Simulation summary

orthorhombic RbCuHfTe3 (rubidium copper hafnium telluride) (space group Cmcm, No. 63) by HSE06 => calculated bandgap 0.4 eV